First-principles data

Calculations on MgS [P63mc] with LDA yield a unit-cell volume of 175.6 Å³ and a number of atoms in the cell of 8.

With r²SCAN+rVV10, we obtain for HfZrSi [P4/nmm] a unit-cell volume of 114.0 Å³, a number of atoms in the cell of 6 and a volume per atom of 19.00 Å³.

Calculations on BaCd [R-3m] with LDA yield a unit-cell volume (hexagonal axes, 6 atoms) of 204.0 Å³.

With r²SCAN+D3(BJ), we obtain for LaBr2 [R3m] a unit-cell volume (hexagonal axes, Z = 3) of 303.8 Å³.

With HSE06, we obtain for PbSn2HgTe4 [P2/m] a unit-cell volume of 252.9 Å³ and a number of atoms in the cell of 8.

With r2SCAN, we obtain for WAg8Ge7Si8P24 [Cm] a unit-cell volume of 1932 Å³, a number of formula units Z of 2 and a volume per atom of 20.12 Å³.

Calculations on PdPt15Zn4 [P4/mmm] with r2SCAN yield a unit-cell volume (Z = 1) of 296.8 Å³.

With SevenNet-l3i5 (machine-learned potential), we obtain for ScVB4 [Immm] a unit-cell volume (12 atoms) of 105.5 Å³ and a volume per atom of 8.791 Å³.

Calculations on HfZrSn [I4mm] with optB88-vdW yield a unit-cell volume of 135.4 Å³ and a number of formula units Z of 2.

Calculations on SrRu2Pb2 [I4/mmm] with PBEsol yield a unit-cell volume (Z = 2) of 237.7 Å³.

With r2SCAN, we obtain for Y17Zr6MoO36 [P1] a unit-cell volume (60 atoms) of 864.6 Å³.

With MACE-MPA-0 (machine-learned potential), we obtain for LuAlGa2O6 [Cm] (remark: doubtful) a unit-cell volume of 234.9 Å³, a number of atoms in the cell of 20 and a volume per atom of 11.74 Å³.